Task: estimate the DFT (r2SCAN) result for thorium dodecaboride (Fm-3m).
Answer: partial DOS of Th 6d states at E_F per eV and Th atom 0.21, partial DOS of Th 5f states at E_F per eV and Th atom 0.28 and partial DOS of B 2p states at E_F per eV and B atom 0.085

Task: estimate the DFT (r2SCAN) result for YMg4Rh5 (P4/mmm).
Answer: partial DOS of Y 4d states at E_F per eV and Y atom 0.32 and partial DOS of Rh 4d states at E_F per eV and Rh atom 0.52

Task: estimate the DFT (r2SCAN) result for β-NdIr2Si2.
Answer: partial DOS of Nd 5d states at E_F per eV and Nd atom 0.66, partial DOS of Ir 5d states at E_F per eV and Ir atom 0.40 and partial DOS of Si 3p states at E_F per eV and Si atom 0.34

Q: What does DFT (r2SCAN) give for Os2Al3 (I4/mmm)?
A: The partial DOS of Os 5d states at E_F per eV and Os atom is 0.44 and the partial DOS of Al 3p states at E_F per eV and Al atom is 0.15.

Q: What does r²SCAN+rVV10 give for La2YInO (P4/mmm)?
A: The partial DOS of La 5d states at E_F per eV and La atom is 0.87, the partial DOS of La 4f states at E_F per eV and La atom is 0.11, the partial DOS of Y 4d states at E_F per eV and Y atom is 0.77, the partial DOS of In 5s states at E_F per eV and In atom is 0.007, the partial DOS of In 5p states at E_F per eV and In atom is 0.18 and the partial DOS of O 2p states at E_F per eV and O atom is 0.069.

Task: estimate the DFT (r2SCAN) result for V2Ru2Ga (Cmcm).
Answer: partial DOS of V 3d states at E_F per eV and V atom 0.59, partial DOS of Ru 4d states at E_F per eV and Ru atom 0.23, partial DOS of Ga 4s states at E_F per eV and Ga atom 0.016 and partial DOS of Ga 4p states at E_F per eV and Ga atom 0.082

Q: What does DFT (r2SCAN) give for NbRuAs (P-62m)?
A: The partial DOS of Nb 4d states at E_F per eV and Nb atom is 1.29, the partial DOS of Ru 4d states at E_F per eV and Ru atom is 0.73, the partial DOS of As 4s states at E_F per eV and As atom is 0.031 and the partial DOS of As 4p states at E_F per eV and As atom is 0.079.

Q: What does DFT (r2SCAN) give for Sc2AuSi2 (C2/m)?
A: The partial DOS of Sc 3d states at E_F per eV and Sc atom is 0.91, the partial DOS of Au 5d states at E_F per eV and Au atom is 0.096 and the partial DOS of Si 3p states at E_F per eV and Si atom is 0.19.

Q: What does DFT (r2SCAN) give for IrCuIn4 (I4/mcm)?
A: The partial DOS of Ir 5d states at E_F per eV and Ir atom is 0.56, the partial DOS of Cu 3d states at E_F per eV and Cu atom is 0.13, the partial DOS of In 5s states at E_F per eV and In atom is 0.12 and the partial DOS of In 5p states at E_F per eV and In atom is 0.38.

Q: What does r²SCAN+rVV10 give for Y5ZrBi6 (C2/m)?
A: The partial DOS of Y 4d states at E_F per eV and Y atom is 0.30, the partial DOS of Zr 4d states at E_F per eV and Zr atom is 0.94, the partial DOS of Bi 6s states at E_F per eV and Bi atom is 0.002 and the partial DOS of Bi 6p states at E_F per eV and Bi atom is 0.086.

Task: estimate the DFT (r2SCAN) result for LaRu4P3 (P4/mmm).
Answer: partial DOS of La 5d states at E_F per eV and La atom 0.35, partial DOS of La 4f states at E_F per eV and La atom 0.13, partial DOS of Ru 4d states at E_F per eV and Ru atom 0.78 and partial DOS of P 3p states at E_F per eV and P atom 0.16

Q: What does DFT (r2SCAN) give for V2Ru3Si (Cmmm)?
A: The partial DOS of V 3d states at E_F per eV and V atom is 1.08, the partial DOS of Ru 4d states at E_F per eV and Ru atom is 0.30 and the partial DOS of Si 3p states at E_F per eV and Si atom is 0.033.

Q: What does DFT (r2SCAN) give for V8Rh (I4/mmm)?
A: The partial DOS of V 3d states at E_F per eV and V atom is 1.10 and the partial DOS of Rh 4d states at E_F per eV and Rh atom is 0.26.

Task: estimate the DFT (r2SCAN) result for La4AgGaO (Cmcm).
Answer: partial DOS of La 5d states at E_F per eV and La atom 0.27, partial DOS of La 4f states at E_F per eV and La atom 0.045, partial DOS of Ag 4d states at E_F per eV and Ag atom 0.018, partial DOS of Ga 4s states at E_F per eV and Ga atom 0.023, partial DOS of Ga 4p states at E_F per eV and Ga atom 0.41 and partial DOS of O 2p states at E_F per eV and O atom 0.009

Q: What does DFT (r2SCAN) give for Mg2Cu6Ga5 (Pm-3)?
A: The partial DOS of Cu 3d states at E_F per eV and Cu atom is 0.076, the partial DOS of Ga 4s states at E_F per eV and Ga atom is 0.063 and the partial DOS of Ga 4p states at E_F per eV and Ga atom is 0.31.

Task: estimate the DFT (r2SCAN) result for Sr3Al2TaO9 (P-3m1).
Answer: partial DOS of Sr 4d states at E_F per eV and Sr atom 0.027, partial DOS of Al 3p states at E_F per eV and Al atom 0.004, partial DOS of Ta 5d states at E_F per eV and Ta atom 0.005 and partial DOS of O 2p states at E_F per eV and O atom 0.35

Q: What does DFT (r2SCAN) give for CaY3S4 (Pmmm)?
A: The partial DOS of Ca 3d states at E_F per eV and Ca atom is 0.28, the partial DOS of Y 4d states at E_F per eV and Y atom is 0.70 and the partial DOS of S 3p states at E_F per eV and S atom is 0.057.

Q: What does r²SCAN+rVV10 give for BaCu3Te3 (P63/m)?
A: The partial DOS of Ba 5d states at E_F per eV and Ba atom is 0.14, the partial DOS of Cu 3d states at E_F per eV and Cu atom is 0.34, the partial DOS of Te 5s states at E_F per eV and Te atom is 0.010 and the partial DOS of Te 5p states at E_F per eV and Te atom is 0.74.

Task: estimate the DFT (r2SCAN) result for AlAm3S6 (Cmc21).
Answer: partial DOS of Al 3p states at E_F per eV and Al atom 0.013, partial DOS of Am 6d states at E_F per eV and Am atom 0.049, partial DOS of Am 5f states at E_F per eV and Am atom 1.01 and partial DOS of S 3p states at E_F per eV and S atom 0.11

Task: estimate the DFT (r2SCAN) result for Ti5CrGa2 (P-4m2).
Answer: partial DOS of Ti 3d states at E_F per eV and Ti atom 1.11, partial DOS of Cr 3d states at E_F per eV and Cr atom 0.59, partial DOS of Ga 4s states at E_F per eV and Ga atom 0.019 and partial DOS of Ga 4p states at E_F per eV and Ga atom 0.21

Task: estimate the DFT (r2SCAN) result for Hf2NbFe5B2 (P4/mbm).
Answer: partial DOS of Hf 5d states at E_F per eV and Hf atom 0.11, partial DOS of Nb 4d states at E_F per eV and Nb atom 0.071, partial DOS of Fe 3d states at E_F per eV and Fe atom 0.24 and partial DOS of B 2p states at E_F per eV and B atom 0.056

Task: estimate the DFT (r2SCAN) result for Tb2AlGe3 (Pnma).
Answer: partial DOS of Tb 5d states at E_F per eV and Tb atom 0.55, partial DOS of Al 3p states at E_F per eV and Al atom 0.14, partial DOS of Ge 4s states at E_F per eV and Ge atom 0.026 and partial DOS of Ge 4p states at E_F per eV and Ge atom 0.23

Q: What does DFT (r2SCAN) give for SrPd6Sb4 (P-6m2)?
A: The partial DOS of Sr 4d states at E_F per eV and Sr atom is 0.30, the partial DOS of Pd 4d states at E_F per eV and Pd atom is 0.27, the partial DOS of Sb 5s states at E_F per eV and Sb atom is 0.060 and the partial DOS of Sb 5p states at E_F per eV and Sb atom is 0.45.

Q: What does DFT (r2SCAN) give for MnRhPd6 (C2/m)?
A: The partial DOS of Mn 3d states at E_F per eV and Mn atom is 0.18, the partial DOS of Rh 4d states at E_F per eV and Rh atom is 1.76 and the partial DOS of Pd 4d states at E_F per eV and Pd atom is 0.85.